Simulation summary

monoclinic Li2Mn(SO4)2, at a temperature of 300 K by r2SCAN+U => third-order force as a percentage of the second-order force for classical thermal displacements 14
C15H12N4 (P-1) by r2SCAN+rVV10 => 2p orbital population per C atom (occupied states) 2.8, centre of gravity of the occupied C 2p states with respect to the top of the valence band -4.16 eV, 1s orbital population per H atom (occupied states) 0.7, centre of gravity of the occupied H 1s states with respect to the top of the valence band -4.66 eV, 2p orbital population per N atom (occupied states) 3.5, centre of gravity of the occupied N 2p states with respect to the top of the valence band -2.59 eV
CsSrGaSe3 (Cmcm) by r2SCAN+rVV10 => E_hull 71 meV per atom, E_coh per atom 3.82 eV atom⁻¹, density 4.40 g/cc
rhombohedral ScZr2Ru4Ga (R-3m) by r2SCAN => average Bader volume per Sc atom 9.7 Å3, average Bader volume per Zr atom 12.6 Å3, average Bader volume per Ru atom 20.0 Å3, average Bader volume per Ga atom 13.3 Å3